r2SCAN + SOC predicts that monoclinic In2Se2S (C2/m, monoclinic) has a VB spin splitting of 0.00 meV, an α (VB spin splitting) of 0.00 eV Å, a spin-splitting energy ΔE (CB) of 0.00 meV and a conduction-band spin-splitting coefficient α of 0.00 eV Å.
r2SCAN + SOC gives triclinic C11H11CdNO5 (P-1, triclinic) a VB spin splitting of 0.00 meV, an α (VB spin splitting) of 0.00 eV Å, a spin-splitting energy ΔE (CB) of 0.00 meV and a conduction-band spin-splitting coefficient α of 0.00 eV Å.
r2SCAN + SOC predicts that CsNaAl2Cl8 (R-3) has a VB spin splitting of 0.00 meV, an α (VB spin splitting) of 0.00 eV Å, a spin-splitting energy ΔE (CB) of 0.00 meV and a conduction-band spin-splitting coefficient α of 0.00 eV Å.
r2SCAN + SOC gives tetragonal In2GeSe (I-42d, tetragonal) a VB spin splitting of 4 meV, a spin-splitting energy ΔE (CB) of 0.00 meV and a conduction-band spin-splitting coefficient α of 0.79 eV Å.